Computed values

Task: estimate the PET-OMAD-S (machine-learned potential) result for ordered Mg<sub>0.1</sub>Cd<sub>0.1</sub>Zn<sub>0.8</sub>O (Cmmm).
Answer: energy of mixing from MgZn4O5 and CdZn4O5 in the I4/mmm structure 8.926 meV/atom